Simulation summary

Au$_4$La$_3$ (space group R$\bar{3}$) by r2SCAN -> cell volume V (hexagonal axes, Z = 6) 1081 Å³
Ba2In2O5 (space group Ima2) by r2SCAN -> unit cell volume 615.0 Å³, number of atoms in the cell 36
Al$_2$RuFe (space group P4/mmm) by r2SCAN -> volume of the conventional unit cell (4 atoms) 51.52 Å³
ordered Hf$_{0.5}$Zr$_{0.5}$Re$_2$ (space group F$\bar{4}$3m) by HSE06 -> volume of the conventional unit cell (24 atoms) 410.6 Å³, volume per atom 17.11 Å³
RhAsS (space group Pca2$_1$) by PET-MAD-S 1.6 (machine-learned potential) -> volume of the unit cell (12 atoms) 195.9 Å³
In5PAs3Sb (space group Imm2) by PET-OMat-S (machine-learned potential) -> volume of the conventional unit cell 605.9 Å³, number of formula units Z 2
Ga$_2$ZnPdLa (space group F222) by HISS+SOC -> cell volume V 393.8 Å³, number of atoms in the cell 20
CoPdSb2 (space group P-3m1) by r2SCAN+rVV10 -> volume of the conventional unit cell (4 atoms) 73.12 Å³, volume per atom 18.28 Å³
Cs$_2$TeF$_4$ (space group P4/mmm) by r2SCAN+rVV10 -> volume of the unit cell 180.2 Å³, number of atoms in the cell 7
WSeS (space group P-3m1) by GFN1-xTB (tight binding) -> volume of the unit cell (12 atoms) 214.3 Å³
ZnCuKP$_4$ (space group Fdd2) by PBE -> volume of the conventional unit cell 1098 Å³, number of atoms in the cell 56, volume per atom 19.61 Å³
CaLiSb (space group P6$_3$mc) by r2SCAN -> volume of the unit cell 148.4 Å³, number of atoms in the cell 6